Computed values

hcp Ag | AM05 | electronic DOS in a window of about ±0.2 eV centered on the Fermi energy: 0.293 states/eV per atom | average Fermi velocity: 13.12 10⁵ m/s
BaSi2As2 in P42mc | DFT-r2SCAN | net magnetic moment μ: 0.00 μ_B/atom